Computed values

r²SCAN run on Co8Ge in I4/mmm, #139 finished: colour CIELAB (L*) = 85, colour CIELAB (a*) = 0.00, colour CIELAB (b*) = 5, colour CIELAB (C*) = 5
r²SCAN run on zinc blende BeO finished: electronic permittivity = 2.96, ionic permittivity = 3.90, refractive index = 1.72, birefringence = 0.000, reflectance below the gap = 0.070, electronic polarisability = 1.29 Å³ per formula unit; vs measured: BeO (P63mc): electronic permittivity 2.95 (square of refractive index), refractive index 1.724 (at 589 nm); BeO (bromellite, P63mc): size of the birefringence 0.015 (at 589 nm)
r²SCAN+rVV10 run on amorphous 73SnO2·15GeO2·12ZnO (remark: a learned potential made the glass) finished: density = 6.157 g/cm³, Young's modulus = 111.408 GPa, mean coordination of the cations = 5.471, mean bond length = 2.023 Å, formation energy = -1.712 eV/atom
SCAN+rVV10 run on W2TaS4Se2 in Cm, #8 (remark: doubtful: it includes the strain energy of another functional's geometry) finished: formation energy = -0.9 eV/atom
r²SCAN run on RhZnSr3O6 in R-3c, #167 finished: shear modulus = 53.1 GPa, Young's modulus = 139 GPa, Poisson ratio = 0.30, density = 5.90 g/cm³, hydrostatic bulk modulus = 118 GPa, universal anisotropy index = 0.49
the study of doping limits (r²SCAN, against HSE06's band edges) run on OsSeS in Pmn2_1, #31 finished: n-type doping limit below the conduction-band bottom = -0.78 eV, p-type doping limit above the valence-band top = -0.54 eV
r²SCAN+rVV10 run on CsAtF in I4/mmm, #139 finished: electron density of states mass = 0.87 m_e, effective density of conduction states at 300 K = 2e+19 per cm³, distance to the next conduction band = 2.22 eV, hole mass = 1.1 m_e, hole density of states mass = 4.6 m_e, effective density of valence states at 300 K = 2.5e+20 per cm³
r²SCAN run on ZnCuSb in F-43m, #216 finished: states at the Fermi level per eV per atom of its element (Cu 3d) = 0.10, states at the Fermi level per eV per atom of its element (Zn 3d) = 0.005, states at the Fermi level per eV per atom of its element (Sb 5s) = 0.030, states at the Fermi level per eV per atom of its element (Sb 5p) = 0.37
r²SCAN run on Au2Dy5Sb in I4/mcm, #140 finished: mean Bader basin volume (Dy) = 20.2 Å³, mean Bader basin volume (Au) = 33.1 Å³, mean Bader basin volume (Sb) = 41.1 Å³
r²SCAN+U run on Ti2Fe4O9 in P-1, #2 finished: effective density of valence states at 300 K = 5.2e+20 per cm³, distance to the next valence band of its spin = 0.05 eV, distance to the valence top of the other spin = 1.15 eV
r²SCAN + spin-orbit coupling run on BaAgBiSe3 in P21/m (remark: The undoped crystal's own electrons and holes change the coefficient by 10 μV/K or more up to 10¹⁸ per cm³ at 600 K and up to 10¹⁹ at 900 K, and the second set's often at heavier doping and lower temperature too. Those values, of which some even have their sign reversed, hang on the gap, and on giving electrons and holes the same relaxation time. r2SCAN usually makes a gap too narrow. HSE06 gives these bands a gap of 1.00 eV) finished: undoped conductivity over relaxation time (best conducting, 600 K) = 0.048 ×10¹⁸ per Ω m s, undoped conductivity over relaxation time (best conducting, 900 K) = 0.56 ×10¹⁸ per Ω m s, undoped conductivity over relaxation time (second, 600 K) = 0.013 ×10¹⁸ per Ω m s, undoped conductivity over relaxation time (second, 900 K) = 0.14 ×10¹⁸ per Ω m s, undoped conductivity over relaxation time (third, 600 K) = 0.00052 ×10¹⁸ per Ω m s, undoped conductivity over relaxation time (third, 900 K) = 0.0066 ×10¹⁸ per Ω m s
HSE06 run on PrLiGe in P-62m, #189 finished: undoped conductivity over relaxation time (a, 600 K) = 3.4 ×10¹⁸ per Ω m s, undoped conductivity over relaxation time (a, 900 K) = 5.3 ×10¹⁸ per Ω m s, undoped conductivity over relaxation time (c, 600 K) = 21 ×10¹⁸ per Ω m s, undoped conductivity over relaxation time (c, 900 K) = 33 ×10¹⁸ per Ω m s
r²SCAN run on Au4Ag2Sr3 in C2/m, #12 finished: shear modulus = 18.4 GPa, Young's modulus = 49.4 GPa, Poisson ratio = 0.34, density = 9.19 g/cm³
AM05 run on SnLi2MgTe4 in I-4, #82 finished: calculated band gap = 1.3 eV
r²SCAN+rVV10 run on a-(SiO2)0.77(ZnO)0.23 (remark: a learned potential made the glass; the cells have voids) finished: density = 2.65 g/cm³
HSE06 run on AcZn3N3 in P63/m finished: calculated band gap = 1.5 eV
r²SCAN run on InMg2Sc in P4/mmm, #123 finished: field gradient Vzz (Sc) = 1.02 ×10²¹ V/m², field gradient's asymmetry (Sc) = 0.00, quadrupole coupling size (Sc) = 5.44 MHz, highest NQR line (Sc) = 1.16 MHz, field gradient Vzz (Mg) = 0.83 ×10²¹ V/m², field gradient's asymmetry (Mg) = 0.35
r²SCAN run on Zn3MgSc5 in P6_3/mcm, #193 finished: states at the Fermi level = 0.95 per eV per atom
r²SCAN run on CuIrZrSc in F-43m, #216 finished: wavelength (dip in reflectance) = 440 nm, reflectance (dip in reflectance) = 30 %
r²SCAN run on AgPd5Mg2 in I4/mmm, #139 finished: shear modulus = 41.1 GPa, Young's modulus = 112 GPa, Poisson ratio = 0.36, density = 9.22 g/cm³, hydrostatic bulk modulus = 134 GPa, universal anisotropy index = 2.5
r²SCAN+rVV10 run on Mo6YTe8 in R-3, #148 finished: volume = 24 Å³/atom
PBEsol run on Co3Pd in P-6m2, #187 finished: density = 10.14 g/cm³, mean distance to the nearest neighbour = 2.453 Å, lattice constant a = 2.565 Å, lattice constant c = 8.142 Å, mean distance from the Pd site to its 12 nearest neighbours = 2.593 Å
r²SCAN+rVV10 run on amorphous 60.8ZnO·17In2O3·22.2SiO2 (remark: a learned potential made the glass; this method failed its lab check; its conductivities tend to be low) finished: Allen-Feldman thermal conductivity at 300 K = 0.678 W/(m K), thermal diffusivity at 300 K = 0.271 mm²/s
r²SCAN+rVV10 run on GdKTe4 in P4/nbm, #125, 600 K finished: lattice thermal conductivity (a) = 0.99 W/(m K), lattice thermal conductivity (b) = 0.99 W/(m K), lattice thermal conductivity (c) = 0.35 W/(m K)